First-principles data

formula & symmetry & functional & result \\
\hline
Ti2VO2(PO4)2 & P21/c & r²SCAN+U & quadrupole coupling size (V) 2.00 MHz; highest NQR line (V) 0.419 MHz; field gradient Vzz (P) 0.85 ×10²¹ V/m²; field gradient's asymmetry (P) 0.32 \\
La2InBi5 & Cmmm & r²SCAN+rVV10 & quadrupole coupling size (In) 81.9 MHz; highest NQR line (In) 13.1 MHz \\
C4H20MnN2O10S2 & P-1 & r²SCAN+U+rVV10 & quadrupole coupling size (Mn) 6.25 MHz; highest NQR line (Mn) 1.66 MHz; field gradient Vzz (S) -21.0 ×10²¹ V/m²; field gradient's asymmetry (S) 0.02; quadrupole coupling size (S) 35.3 MHz; highest NQR line (S) 17.6 MHz \\
TaNb2Ru & P4/mmm & DFT-r2SCAN & quadrupole coupling size (Nb) 7.93 MHz; highest NQR line (Nb) 1.25 MHz; field gradient Vzz (Ru) 8.23 ×10²¹ V/m²; field gradient's asymmetry (Ru) 0.00; quadrupole coupling size (Ru) 91.6 MHz; highest NQR line (Ru) 27.5 MHz \\
ZrTiZn2 & P4/mmm & DFT-r2SCAN & quadrupole coupling size (Ti) 2.84 MHz; highest NQR line (Ti) 0.608 MHz; field gradient Vzz (Zn) -0.34 ×10²¹ V/m²; field gradient's asymmetry (Zn) 0.00; quadrupole coupling size (Zn) 0.999 MHz; highest NQR line (Zn) 0.300 MHz \\
LaNiAl2 & Cmcm & DFT-r2SCAN & quadrupole coupling size (Ni) 8.79 MHz; highest NQR line (Ni) 4.81 MHz; field gradient Vzz (Al) 2.10 ×10²¹ V/m²; field gradient's asymmetry (Al) 0.17; quadrupole coupling size (Al) 7.43 MHz; highest NQR line (Al) 2.22 MHz \\
Ca2Au4Ga3Ge & P-4m2 & DFT-r2SCAN & quadrupole coupling size (Ge) 25.3 MHz; highest NQR line (Ge) 4.21 MHz \\
Rb2MnTe2 & Ibam & r²SCAN+rVV10 & quadrupole coupling size (Mn) 7.50 MHz; highest NQR line (Mn) 2.11 MHz; field gradient Vzz (Te) -10.2 ×10²¹ V/m²; field gradient's asymmetry (Te) 0.27 \\
Ta2Rh5Ga & Pbam & DFT-r2SCAN & quadrupole coupling size (Ga) 17.8 MHz; highest NQR line (Ga) 8.95 MHz \\
BaPdSb3 & Cmcm & r²SCAN+rVV10 & quadrupole coupling size (Pd) 58.4 MHz; highest NQR line (Pd) 16.3 MHz \\
Ca2Pd2Au & Immm & DFT-r2SCAN & quadrupole coupling size (Pd) 222 MHz; highest NQR line (Pd) 64.3 MHz \\
NaBiPo2 & R-3m & r²SCAN+rVV10 & quadrupole coupling size (Bi) 18.4 MHz; highest NQR line (Bi) 3.06 MHz; field gradient Vzz (Po) -1.27 ×10²¹ V/m²; field gradient's asymmetry (Po) 0.00 \\
PbAc2S4 & I-42d & r²SCAN+rVV10 & quadrupole coupling size (S) 5.51 MHz; highest NQR line (S) 3.01 MHz \\
Fr5CuBi2 & R-3m & r²SCAN+rVV10 & quadrupole coupling size (Bi) 21.9 MHz; highest NQR line (Bi) 3.65 MHz \\
YMgInCl6 & P-31c & r²SCAN+rVV10 & quadrupole coupling size (Cl) 9.05 MHz; highest NQR line (Cl) 4.55 MHz \\
Ba6PdAs & P-31c & DFT-r2SCAN & quadrupole coupling size (As) 5.69 MHz; highest NQR line (As) 2.84 MHz \\